DFT results

1. InGa3AlAs5 [Imm2]: r²SCAN lowest optical phonon frequency at Γ (imaginary shown as negative) 52.12 cm⁻¹, mean κ_lat (T = 300 K) 20.12 W/m-K, average κ_L at room temperature (isotopically pure) 20.35 W/m-K
2. orthorhombic CaSn2O3 [No. 62]: r²SCAN + SOC n_i at 900 K 3.2e+15 per cm³
3. tetragonal Ag5CuO2Te [No. 123], in the unit cell of Na5CuO2Te: MN15-L mean density of states in a window of roughly ±0.2 eV centred on E_F 0.197 states/eV per atom
4. cubic Y2O3 (110) on top of cubic AlP (110): r²SCAN+rVV10 with HSE06 band edges band offset VBM(film) − VBM(substrate) -2.69 eV, band offset CBM(film) − CBM(substrate) 0.72 eV
5. tetragonal UFe2Si2 [No. 139]: r²SCAN interband contribution to ε_2 at 0.5 eV 43, interband contribution to ε_2 at 0.75 eV 42, interband contribution to ε_2 at 1 eV 33, interband contribution to ε_2 at 1.25 eV 25, interband contribution to ε_2 at 1.5 eV 20, interband contribution to ε_2 at 2 eV 18
6. rhombohedral Sc2H4S [No. 166]: HSE06 theoretical minimum direct energy gap 0.39 eV, bandgap calculated with spin–orbit coupling (SOC) 0.25 eV, theoretical lowest direct energy gap with spin–orbit effects 0.38 eV
7. monoclinic zirconium(IV) fluoride [No. 14], calculated at 300 K: r²SCAN lattice component of thermal conductivity (κ_l) 4.2 W/m-K, monoisotopic lattice thermal conductivity 4.2 W/m-K, lattice thermal conductivity of a polycrystal with 100 nm grains 3.4 W/m-K, phonon thermal diffusivity D_ph 1.5 mm²/s, isochoric heat capacity Cv 2.84 MJ/(m³ K), heat-capacity-weighted anharmonic phonon linewidth as a percentage of frequency 2.7
8. orthorhombic Tb2SnS5 [No. 55], calculated at 300 K: r²SCAN lattice component of thermal conductivity (κ_l) 3.7 W/m-K, monoisotopic lattice thermal conductivity 3.7 W/m-K, lattice thermal conductivity of a polycrystal with 100 nm grains 2.5 W/m-K, phonon thermal diffusivity D_ph 2.0 mm²/s, isochoric heat capacity Cv 1.82 MJ/(m³ K), heat-capacity-weighted anharmonic phonon linewidth as a percentage of frequency 1.9
9. CuCrAsO6 [P42nm]: r²SCAN+U shortest As–O distance 1.83 Å, shortest Cr–O distance 1.89 Å, shortest Cu–O distance 1.94 Å
10. La5Ag4Ga [P4/mmm]: r²SCAN shortest La–Ga distance 3.26 Å, shortest La–Ag distance 3.28 Å
11. monoclinic NbMoTe4 [No. 6]: r²SCAN+rVV10 bulk modulus B 40 GPa
12. tetragonal AgAu7In2Sn2 [No. 139]: r²SCAN DOS at E_F 0.35 per eV per atom